{"formula": "half-Heusler AlLiGe", "case": "chromium-on-lithium substitution (Cr_Li), under the most favorable growth conditions for the defect", "xc": "r²SCAN with HSE06 band edges", "remark": "further charges may be stable", "formation energy (E_F = E_g/2) [eV]": 0.94}
{"formula": "Zn2Rb2AsP", "sg": "P-6m2", "case": "chromium-on-zinc substitution (Cr_Zn), 1c site (1/3, 2/3, 0), most favorable growth conditions for the defect", "xc": "r²SCAN+rVV10 with HSE06 band edges", "remark": "further charges may be stable", "formation energy (E_F = E_g/2) [eV]": 0.92}
{"formula": "PZT 40/60", "sg": "Pmm2", "case": "vacancy on the titanium sublattice (V_Ti), 2h site at (0.5, 0.31, 0.45), under the most favorable growth conditions for the defect", "xc": "r²SCAN with HSE06 band edges", "formation energy (E_F = E_g/2) [eV]": 0.11}
{"formula": "8H-silicon carbide", "case": "titanium-on-silicon substitution (Ti_Si), 2b site (1/3, 2/3, 0.38), under the growth conditions most favorable for the defect", "xc": "r²SCAN with HSE06 band edges", "formation energy (E_F = E_g/2) [eV]": 2.34}
{"formula": "W3Te2Se4", "sg": "P-6m2", "case": "interstitial tellurium (Te_i), under the most favorable growth conditions for the defect", "xc": "r²SCAN+rVV10 with HSE06 band edges", "remark": "further charges may be stable", "formation energy (E_F = E_g/2) [eV]": 1.65}
{"formula": "Ba2CaAl2P4", "sg": "C2/m", "case": "Dy on Ca's site, in the growth that favours it most", "xc": "r²SCAN+rVV10 with HSE06 band edges", "formation energy (E_F = E_g/2) [eV]": -0.22}
{"formula": "ZnCd3O4", "sg": "Pmn21", "case": "interstitial oxygen (O_i), under the most favorable growth conditions for the defect", "xc": "r²SCAN with HSE06 band edges", "formation energy (E_F = E_g/2) [eV]": 2.48}
{"formula": "SrIn2P2", "sg": "P63/mmc", "case": "S on P's site, in the growth that favours it most", "xc": "r²SCAN+rVV10 with HSE06 band edges", "remark": "further charges may be stable", "formation energy (E_F = E_g/2) [eV]": 1.38}
{"formula": "CdBeGe2P4", "sg": "I-4", "case": "aluminum-on-germanium substitution (Al_Ge), 2b site (0, 0, 0.5), under growth conditions most favorable to the defect", "xc": "r²SCAN with HSE06 band edges", "formation energy (E_F = E_g/2) [eV]": 0.02}
{"formula": "ZnCdTe2", "sg": "R3m", "case": "antisite tellurium on the cadmium sublattice (Te_Cd), under the most favorable growth conditions for the defect", "xc": "r²SCAN+rVV10 with HSE06 band edges", "formation energy (E_F = E_g/2) [eV]": 1.74}
{"formula": "strontium peroxide", "sg": "Pnma", "case": "fluorine-on-oxygen substitution (F_O), 4c position, (x, y, z) = (0.37, 0.25, 0.57), μ_i fixed by equilibrium with the crystal's decomposition products", "xc": "r²SCAN with HSE06 band edges", "remark": "further charges may be stable", "formation energy (E_F = E_g/2) [eV]": 0.24}
{"formula": "CdAg2GeTeSe3", "sg": "Cm", "case": "nitrogen-on-selenium substitution (N_Se), under growth conditions most conducive to the defect, on the 2a site at (0.85, 0, 0.71)", "xc": "r²SCAN+rVV10 with HSE06 band edges", "formation energy (E_F = E_g/2) [eV]": 2.86}
{"formula": "AlCu2BS4", "sg": "I-4", "case": "nickel-on-copper substitution (Ni_Cu), 2c site (0, 0.5, 0.25), most favorable growth conditions for this defect", "xc": "r²SCAN with HSE06 band edges", "formation energy (E_F = E_g/2) [eV]": 0.45}
{"formula": "Zn2GaO2N", "sg": "Cmc21", "case": "C on N's site, in equilibrium with the phases into which the crystal would decompose", "xc": "r²SCAN with HSE06 band edges", "formation energy (E_F = E_g/2) [eV]": 2.85}
{"formula": "Sr3O5C", "sg": "I4/mcm", "case": "fluorine-on-oxygen substitution (F_O), 4c site (0, 0, 0), most favorable growth conditions for this defect", "xc": "r²SCAN with HSE06 band edges", "remark": "further charges may be stable", "formation energy (E_F = E_g/2) [eV]": 1.04}
{"formula": "wurtzite-derived zinc silicon nitride", "case": "antisite nitrogen on the zinc sublattice (N_Zn), under the most favorable growth conditions for the defect", "xc": "r²SCAN with HSE06 band edges", "formation energy (E_F = E_g/2) [eV]": 7.69}